First-principles data

crystal; symmetry; theory; CIELAB lightness; CIELAB a*; b* coordinate in CIELAB colour space; CIELAB chroma C*
ZnRu2Hf3; P4/mmm; DFT-r2SCAN; 78; 1; 4; 4